1. C₁₂H₂₂N₄O₁₀ in P-1: r2SCAN+rVV10 mean Bader basin volume (C) 7.9 Å³, mean Bader basin volume (H) 3.4 Å³, mean Bader basin volume (O) 16.3 Å³, mean Bader basin volume (N) 14.5 Å³
2. ScCuOTe in P4/nmm: r2SCAN lowest optical phonon at the zone centre (negative if imaginary) 52.00 cm⁻¹, mean lattice thermal conductivity at 300 K 2.141 W/(m K), lattice thermal conductivity across the c axis at 300 K 2.800 W/(m K), lattice thermal conductivity along the c axis at 300 K 0.823 W/(m K), mean lattice thermal conductivity at 300 K with a single isotope of each element 2.147 W/(m K)
3. SnCa₃F₂ in Cmcm, hole-type charge carriers: r2SCAN+SOC (remark: The undoped crystal's own electrons and holes change the coefficient by 10 μV/K or more up to 10¹⁸ per cm³ at 900 K, and the second set's often at heavier doping and lower temperature too. Those values hang on the gap, and on giving electrons and holes the same relaxation time. r2SCAN usually makes a gap too narrow. HSE06 gives these bands a gap of 1.39 eV) highest power factor over relaxation time (300 K) 7.2 ×10¹⁰ W/(m K² s), highest power factor over relaxation time (600 K) 14 ×10¹⁰ W/(m K² s), highest power factor over relaxation time (900 K) 24 ×10¹⁰ W/(m K² s)
4. InRhIrTi in I-4m2, biaxial ε∥ = -1%, (001) plane: SCAN density of states within about 0.2 eV of the Fermi level 0.281 states/eV per atom, mean Fermi velocity 6.878 10⁵ m/s